Ta2Nb9 (space group C2/m, no. 12) by DFT-r2SCAN -> unit cell volume 396.4 Å³, number of atoms in the cell 22
Mg2SiTe4 (space group I-42m) by DFT-HSE06 -> unit cell volume 484.3 Å³, number of formula units Z 2
Na6CaBi2Mg2HgO12 (space group P2, no. 3) by DFT-r2SCAN -> cell volume V (24 atoms) 300.5 Å³, volume per atom 12.52 Å³
CdSb2O6 (space group P2, no. 3) by r2SCAN+rVV10 -> unit cell volume (Z = 2) 218.7 Å³
Mg3Si4O10F2 (space group P-1, no. 2) by DFT-r2SCAN -> unit cell volume (19 atoms) 227.4 Å³
SbP (antimony phosphide) (space group Pnma, no. 62) by r2SCAN+rVV10 -> unit cell volume 200.5 Å³, number of atoms in the cell 8, volume per atom 25.06 Å³
Co6PdFe (space group Pmm2, no. 25) by PET-OMat-S (machine-learned potential) -> conventional cell volume 91.24 Å³, number of formula units Z 1
Pd4In3Al (space group P4/mmm, no. 123) by DFT-r2SCAN -> volume of the conventional unit cell 133.1 Å³, number of atoms in the cell 8
stannite copper zinc germanium selenide by DFT-r2SCAN -> unit-cell volume 348.5 Å³, number of atoms in the cell 16
Lu3NbO7 (space group Pnma, no. 62) by DFT-HSE06 -> volume of the conventional unit cell (Z = 4) 561.2 Å³
Zn2SiGePAs3 (space group P1) by DFT-PBEsol -> unit cell volume 168.9 Å³, number of formula units Z 1, volume per atom 21.12 Å³
Zn3CdAs4O14 (space group P1, no. 1) by DFT-PBEsol -> unit cell volume 270.3 Å³, number of formula units Z 1
rhombohedral holmium oxyfluoride by DFT-PBEsol -> conventional cell volume (hexagonal axes, 18 atoms) 232.0 Å³, volume per atom 12.89 Å³
Rb2ThPbSeS3 (space group Pm, no. 6) by DFT-r2SCAN -> unit cell volume 249.8 Å³, number of formula units Z 1, volume per atom 31.23 Å³
Ta2NbIrNi2 (space group I4mm, no. 107) by SOGGA -> cell volume V (24 atoms) 345.4 Å³, volume per atom 14.39 Å³
Ba4CuPdSi6 (space group Fmm2, no. 42) by DFT-HSE06 -> unit-cell volume 1222 Å³, number of formula units Z 4, volume per atom 25.45 Å³
HfZrN2 (space group P4/mmm, no. 123) by DFT-PBE -> cell volume 47.68 Å³, number of formula units Z 1
SrZn2P2 (space group P-3m1, no. 164) by DFT-r2SCAN -> unit cell volume 102.5 Å³, number of atoms in the cell 5
BaGa2Se4 (space group I422, no. 97) by r2SCAN+rVV10 -> volume of the unit cell (Z = 2) 399.0 Å³, volume per atom 28.50 Å³
Ni3Cu3In2 (space group Pmm2, no. 25) by DFT (LDA) -> conventional cell volume (Z = 1) 101.3 Å³
Na3AlP2 (space group Ibam) by HSE06+D3 -> conventional cell volume (24 atoms) 489.4 Å³
YNiIr2Si2 (space group Imma, no. 74) by DFT-r2SCAN -> unit-cell volume 363.1 Å³, number of formula units Z 4, volume per atom 15.13 Å³
spinel ZnSc2S4 by r2SCAN+rVV10 -> volume of the conventional unit cell (Z = 8) 1143 Å³
TaRuRhCu (space group Pmmm, no. 47) by DFT-r2SCAN -> volume of the unit cell (Z = 1) 55.99 Å³
Pb2Hf2P3Cl3 (space group P-6m2, no. 187) by DFT-PBE -> unit cell volume (Z = 1) 230.7 Å³
LaGaO3 (space group Pm-3m) by DFT-r2SCAN -> cell volume 58.35 Å³, number of formula units Z 1
Cd3ZnTe4 (space group I-42m, no. 121) by PET-OMat-S (machine-learned potential) -> volume of the conventional unit cell 552.6 Å³, number of formula units Z 2
NaLiCaMgBr6 (space group R3) by PET-MAD-S 1.6 (machine-learned potential) -> conventional cell volume (hexagonal axes) 826.7 Å³, number of atoms in the cell 30, volume per atom 27.56 Å³
Mo2RuB2 (space group P4/mbm, no. 127) by DFT-r2SCAN -> cell volume V 110.7 Å³, number of formula units Z 2
CrPd3 (space group I4/mmm, no. 139) by rMS-RPBEl -> unit cell volume 234.3 Å³, number of atoms in the cell 16
HfCo3B2 (space group P6/mmm) by DFT-r2SCAN -> cell volume 60.18 Å³, number of formula units Z 1, volume per atom 10.03 Å³
Tl2PtBr2Cl4 (space group I4/mmm, no. 139) by r2SCAN+rVV10 -> unit cell volume 480.1 Å³, number of formula units Z 2, volume per atom 26.67 Å³